Calculated properties

Within r²SCAN, Au$_{2}$Eu$_{3}$ in R$\bar{3}$ is found to have a closest Eu–Au contact distance of 3.07 Å.